Computed values

When the Hf-Pd-Zn compound Hf3Pd2Zn [P4mm] is calculated with DFT-r2SCAN, the magnetic moment per atom is 0.1 μB/atom.

We ran r²SCAN+rVV10 on the indium gallium antimonide InGa3Sb4 [I-42m] and found that its magnetic moment per atom is 0.0 μB/atom.

We ran DFT-r2SCAN on BaAl4O7 [Pnma] and found that its magnetic moment per atom is 0.0 μB/atom.

We ran r²SCAN+rVV10 on As [I-43m] and found that its magnetic moment per atom is 0.0 μB/atom.

When the W-Fe-Pt compound W2FePt [I4/mmm] is calculated with DFT-r2SCAN, the magnetic moment per atom is 0.0 μB/atom.

We ran DFT-r2SCAN on Na3Gd2(BO3)3 [Amm2] and found that its magnetic moment per atom is 0.0 μB/atom.

We ran r²SCAN+rVV10 on ScHO [P6_3mc] and found that its magnetic moment per atom is 0.0 μB/atom.

When the tantalum niobium nitride TaNb2N4 [P4/mmm] is calculated with DFT-PBEsol, the magnetic moment per atom is 0.0 μB/atom.

We ran r²SCAN+rVV10 on C10H18Cl4N4O2W [C2/c] and found that its magnetic moment per atom is 0.0 μB/atom.

We ran DFT-HSE06 on the (10-10) surface plane of Gd-Cu-Cd compound GdCuCd [P-62m] (slab thickness = 6.4 Å) and found that its magnetic moment per atom is 2.7 μB/atom.

We ran DFT-r2SCAN on MoRuIrO6 [P3m1] and found that its magnetic moment per atom is 0.2 μB/atom.

We ran DFT-r2SCAN on the scandium cobalt nickel carbide ScCoNi2C [P4/mmm] and found that its magnetic moment per atom is 0.4 μB/atom.

When Fe5Al3 [Im-3m] (+1% biaxial strain in the (001) plane) is calculated with HSEsol, the magnetic moment per atom is 1.6 μB/atom.

We ran r²SCAN+rVV10 on MnPS3 [R-3] and found that its magnetic moment per atom is 0.0 μB/atom.

We ran DFT-r2SCAN on AuVSe2 [P63/mmc] and found that its magnetic moment per atom is 0.0 μB/atom.

When CsCl-type CoSi (biaxially strained by -0.75% in the (001) plane) is calculated with WC, the magnetic moment per atom is 0.2 μB/atom.